{"formula": "EuAsO4", "sg": "I41/amd", "xc": "DFT-r2SCAN", "ρ [g/cm3]": 5.85}
{"formula": "Y5Bi", "sg": "Cmmm", "xc": "DFT-r2SCAN", "total magnetic moment per atom [μB/atom]": 0.12}
{"formula": "Ba2SrCrN4", "sg": "Pmmn", "xc": "r²SCAN shifted to the HSE06 gap", "theoretical absorption onset energy minus bandgap [eV]": 0.55, "direct absorption edge (α = 10 μm⁻¹) [eV]": 2.86, "optical absorption coefficient for vertical transitions at a wavelength of 589 nm [per μm]": 0.14, "theoretical maximum power conversion efficiency of a 0.5 μm thick solar cell from direct absorption [%]": 12.9}
{"formula": "O7Te3Tl2", "sg": "P-1", "xc": "r²SCAN shifted to the HSE06 gap", "refractive index n (λ → ∞)": 2.17, "ε_∞": 4.70, "n(589 nm)": 2.26, "birefringence in the long-wavelength limit": 0.194, "optical birefringence at 589 nm": 0.226, "Abbe number V_d": 17}
{"formula": "SnVSe4", "sg": "C2/m", "xc": "r²SCAN+rVV10", "total DOS at the Fermi energy calculated with SOC [per eV per atom]": 0.60}
{"formula": "cubic diamond (carbon)", "case": "substitutional Ge atom next to a substitutional P atom (Ge_C–P_C)", "xc": "DFT-r2SCAN", "remark": "at or just beyond a band edge in HSE06", "(-/0) acceptor level above the valence band [eV]": 4.77}
{"formula": "Mn2O9Sr3W", "sg": "P-3m1", "xc": "r²SCAN+U", "elastic constant C11 [GPa]": 278, "elastic constant C12 [GPa]": 99.9, "elastic constant C13 [GPa]": 95.8, "elastic constant C33 [GPa]": 290, "elastic constant C44 [GPa]": 83.4, "elastic constant C14 [GPa]": 7.6}
{"formula": "BaO4Pb3", "sg": "Cmmm", "xc": "DFT-PBEsol", "remark": "doubtful: the gap is so narrow that the bands may be inverted", "hole eff. mass (directional harmonic avg.) [m₀]": 0.094}
{"formula": "Ga2TiZn", "sg": "C2/m", "xc": "DFT (LDA)", "D(E) averaged from about 0.4 eV below to about 0.4 eV above E_F [states/eV per atom]": 0.319}
{"formula": "Al4Ir3Mn4(113)", "sg": "P4/mmm", "xc": "DFT-r2SCAN", "WF [eV]": 4.71}
{"formula": "Mo2Ta3W", "sg": "P4/mmm", "xc": "DFT-r2SCAN", "wavelength of the reflectance dip [nm]": 490, "dip reflectance [%]": 47}
{"formula": "magnetoplumbite-type strontium ferrite", "xc": "r²SCAN+U", "pressure derivative of the band gap [meV/GPa]": -19.7, "theoretical change in band gap per unit volumetric strain [eV]": 3.58, "d(log moment)/d(log volume)": 0.10, "inverse volume compressibility [GPa]": 182}
{"formula": "CeRb2S4Sr", "sg": "P2/m", "xc": "r²SCAN+rVV10", "electron effective mass for density of states calculations [m₀]": 29, "conduction-band effective DOS at room temperature [cm⁻³]": 4e+21, "splitting between the lowest and second-lowest conduction bands [eV]": 0.00, "effective mass of a hole (m*_h) [m₀]": 1.3, "hole density-of-states effective mass [m₀]": 1.2, "valence band effective density of states N_v at room temperature [cm⁻³]": 3.5e+19}
{"formula": "Fe2PtRh", "sg": "Cmmm", "xc": "DFT-r2SCAN", "total magnetic moment per atom [μB/atom]": 0.00}
{"formula": "AlGa3La2Rh4", "sg": "P-4m2", "xc": "DFT-r2SCAN", "resistivity–mean free path product along the worst axis [×10⁻¹⁶ Ω m²]": 28.5}
{"formula": "Cu3O4Sr(120)", "sg": "Cmmm", "case": "Cu3O4Sr-terminated, with Cu3O4Sr beneath", "xc": "DFT-r2SCAN", "surface energy σ [J/m2]": 1.21}